We ran r2SCAN+rVV10 on SrLa<sub>4</sub>Bi<sub>5</sub> (space group Immm) and found that its hull distance is 44 meV atom⁻¹, its cohesive energy per atom is 4.36 eV/atom, its Fermi-level density of states is 0.46 per eV per atom, its γ<sub>band</sub> is 10.8 mJ/(mol K²), its ρ is 7.61 g/cm^3 and its ΔH<sub>f</sub> (incl. SOC) is -1.222 eV/atom.

We ran DFT-r2SCAN on YCo<sub>3</sub>Ge<sub>2</sub> (space group P6/mmm) and found that its hull distance is 115 meV atom⁻¹, its cohesive energy per atom is 4.69 eV/atom, its Fermi-level density of states is 0.39 per eV per atom, its γ<sub>band</sub> is 5.46 mJ/(mol K²) and its ρ is 7.96 g/cm^3.

We ran DFT-r2SCAN on WNi<sub>4</sub>Rh (space group C2/m) and found that its hull distance is 88 meV atom⁻¹, its cohesive energy per atom is 5.35 eV/atom, its Fermi-level density of states is 0.94 per eV per atom, its γ<sub>band</sub> is 13.32 mJ/(mol K²), its ρ is 12.17 g/cm^3 and its ΔH<sub>f</sub> (incl. SOC) is -0.009 eV/atom.

We ran DFT-r2SCAN on Zr<sub>4</sub>In<sub>2</sub>N (space group I4<sub>1</sub>/amd) and found that its hull distance is 52 meV atom⁻¹, its cohesive energy per atom is 5.45 eV/atom, its Fermi-level density of states is 0.42 per eV per atom, its γ<sub>band</sub> is 6.93 mJ/(mol K²) and its ρ is 7.38 g/cm^3.

We ran r2SCAN+rVV10 on Ba2Al2As3 (space group C2/m) and found that its hull distance is 120 meV atom⁻¹, its cohesive energy per atom is 3.98 eV/atom, its Fermi-level density of states is 0.25 per eV per atom, its γ<sub>band</sub> is 4.06 mJ/(mol K²) and its ρ is 4.75 g/cm^3.

We ran DFT-r2SCAN on CaCu<sub>4</sub>P<sub>2</sub> (space group R-3m) and found that its hull distance is 38 meV atom⁻¹, its cohesive energy per atom is 3.97 eV/atom, its Fermi-level density of states is 0.19 per eV per atom, its γ<sub>band</sub> is 3.08 mJ/(mol K²) and its ρ is 5.74 g/cm^3.

When PtSi<sub>2</sub> (space group Pnnm) is calculated with DFT-r2SCAN, the hull distance is 42 meV atom⁻¹, the cohesive energy per atom is 5.42 eV/atom, the Fermi-level density of states is 0.33 per eV per atom, the γ<sub>band</sub> is 2.37 mJ/(mol K²), the ρ is 8.70 g/cm^3 and the ΔH<sub>f</sub> (incl. SOC) is -0.411 eV/atom.

When MoPd<sub>6</sub>Sn (space group P4/mmm) is calculated with DFT-r2SCAN, the hull distance is 66 meV atom⁻¹, the cohesive energy per atom is 4.41 eV/atom, the Fermi-level density of states is 0.55 per eV per atom, the γ<sub>band</sub> is 10.32 mJ/(mol K²), the ρ is 11.41 g/cm^3 and the ΔH<sub>f</sub> (incl. SOC) is -0.223 eV/atom.

We ran DFT-r2SCAN on Nb<sub>2</sub>PdGa (space group P4/mmm) and found that its hull distance is 93 meV atom⁻¹, its cohesive energy per atom is 5.30 eV/atom, its Fermi-level density of states is 0.62 per eV per atom, its γ<sub>band</sub> is 5.84 mJ/(mol K²) and its ρ is 9.29 g/cm^3.

When Ba<sub>2</sub>PdBi<sub>2</sub> (space group C2/m) is calculated with r2SCAN+rVV10, the hull distance is 57 meV atom⁻¹, the cohesive energy per atom is 3.71 eV/atom, the Fermi-level density of states is 0.47 per eV per atom, the γ<sub>band</sub> is 5.50 mJ/(mol K²), the ρ is 7.93 g/cm^3 and the ΔH<sub>f</sub> (incl. SOC) is -0.898 eV/atom.

We ran DFT-r2SCAN on Sc<sub>2</sub>ZnIn<sub>3</sub> (space group Fmmm) and found that its hull distance is 62 meV atom⁻¹, its cohesive energy per atom is 3.20 eV/atom, its Fermi-level density of states is 0.46 per eV per atom, its γ<sub>band</sub> is 6.54 mJ/(mol K²) and its ρ is 6.51 g/cm^3.

We ran DFT-r2SCAN on Pt<sub>5</sub>In<sub>3</sub> (space group Cmmm) and found that its hull distance is 52 meV atom⁻¹, its cohesive energy per atom is 4.96 eV/atom, its Fermi-level density of states is 0.31 per eV per atom, its γ<sub>band</sub> is 5.84 mJ/(mol K²), its ρ is 16.22 g/cm^3 and its ΔH<sub>f</sub> (incl. SOC) is -0.464 eV/atom.

We ran DFT-r2SCAN on Ti<sub>2</sub>TaNi<sub>2</sub>Al<sub>5</sub> (space group P4/mbm) and found that its hull distance is 104 meV atom⁻¹, its cohesive energy per atom is 4.92 eV/atom, its Fermi-level density of states is 0.65 per eV per atom, its γ<sub>band</sub> is 15.3 mJ/(mol K²), its ρ is 5.99 g/cm^3 and its ΔH<sub>f</sub> (incl. SOC) is -0.455 eV/atom.

When Sc3CoIr2Sn3 (space group P-62m) is calculated with DFT-r2SCAN, the hull distance is 0.0 meV atom⁻¹, the cohesive energy per atom is 5.30 eV/atom, the Fermi-level density of states is 0.33 per eV per atom, the γ<sub>band</sub> is 7.02 mJ/(mol K²), the ρ is 9.55 g/cm^3 and the ΔH<sub>f</sub> (incl. SOC) is -0.753 eV/atom.

When CaPd4 (space group I4/m) is calculated with DFT-r2SCAN, the hull distance is 58 meV atom⁻¹, the cohesive energy per atom is 4.10 eV/atom, the Fermi-level density of states is 0.37 per eV per atom, the γ<sub>band</sub> is 4.40 mJ/(mol K²) and the ρ is 9.27 g/cm^3.

When Ti<sub>5</sub>FeRh<sub>4</sub> (space group P4/mmm) is calculated with DFT-r2SCAN, the hull distance is 17 meV atom⁻¹, the cohesive energy per atom is 5.68 eV/atom, the Fermi-level density of states is 0.71 per eV per atom, the γ<sub>band</sub> is 16.7 mJ/(mol K²) and the ρ is 8.11 g/cm^3.

We ran DFT-r2SCAN on LaMgAg2In2 (space group P-3m1) and found that its hull distance is 50 meV atom⁻¹, its cohesive energy per atom is 3.07 eV/atom, its Fermi-level density of states is 0.59 per eV per atom, its γ<sub>band</sub> is 8.40 mJ/(mol K²) and its ρ is 7.06 g/cm^3.

We ran r2SCAN+rVV10 on Y<sub>6</sub>SbP<sub>2</sub>Te<sub>3</sub> (space group C2/m) and found that its hull distance is 19 meV atom⁻¹, its cohesive energy per atom is 5.34 eV/atom, its Fermi-level density of states is 0.29 per eV per atom, its γ<sub>band</sub> is 8.3 mJ/(mol K²), its ρ is 5.65 g/cm^3 and its ΔH<sub>f</sub> (incl. SOC) is -1.711 eV/atom.

When Mg<sub>2</sub>Pt<sub>5</sub>ZnSi<sub>2</sub> (space group P4/mbm) is calculated with DFT-r2SCAN, the hull distance is 99 meV atom⁻¹, the cohesive energy per atom is 4.96 eV/atom, the Fermi-level density of states is 0.41 per eV per atom, the γ<sub>band</sub> is 9.6 mJ/(mol K²), the ρ is 12.36 g/cm^3 and the ΔH<sub>f</sub> (incl. SOC) is -0.672 eV/atom.

We ran DFT-r2SCAN on Mg<sub>4</sub>RhIrSi<sub>2</sub> (space group P-6m2) and found that its hull distance is 1 meV atom⁻¹, its cohesive energy per atom is 4.21 eV/atom, its Fermi-level density of states is 0.18 per eV per atom, its γ<sub>band</sub> is 3.52 mJ/(mol K²), its ρ is 5.60 g/cm^3 and its ΔH<sub>f</sub> (incl. SOC) is -0.606 eV/atom.

We ran DFT-r2SCAN on Yb<sub>5</sub>Co<sub>4</sub>Si<sub>14</sub> (space group P2<sub>1</sub>/c) and found that its hull distance is 29 meV atom⁻¹, its cohesive energy per atom is 4.63 eV/atom, its Fermi-level density of states is 0.73 per eV per atom, its γ<sub>band</sub> is 39.8 mJ/(mol K²), its ρ is 6.77 g/cm^3 and its ΔH<sub>f</sub> (incl. SOC) is -0.548 eV/atom.

When Nb<sub>6</sub>O<sub>13</sub> (space group C2/m) is calculated with DFT-r2SCAN, the hull distance is 32 meV atom⁻¹, the cohesive energy per atom is 6.77 eV/atom, the Fermi-level density of states is 0.35 per eV per atom, the γ<sub>band</sub> is 15.8 mJ/(mol K²) and the ρ is 4.90 g/cm^3.

When La6Si7Br3 (space group Pmmn) is calculated with DFT-r2SCAN, the hull distance is 0.0 meV atom⁻¹, the cohesive energy per atom is 4.98 eV/atom, the Fermi-level density of states is 0.25 per eV per atom, the γ<sub>band</sub> is 9.6 mJ/(mol K²) and the ρ is 5.02 g/cm^3.

We ran r2SCAN+rVV10 on CrSn4Se8 (space group R-3m) and found that its hull distance is 45 meV atom⁻¹, its cohesive energy per atom is 3.50 eV/atom, its Fermi-level density of states is 0.29 per eV per atom, its γ<sub>band</sub> is 8.8 mJ/(mol K²), its ρ is 5.89 g/cm^3 and its ΔH<sub>f</sub> (incl. SOC) is -0.476 eV/atom.